Within DFT (r2SCAN), HfNiSi3 (Cmmm) is found to have an interband contribution to ε_2 at 3 eV of 19 and an interband contribution to ε_2 at 5 eV of 14.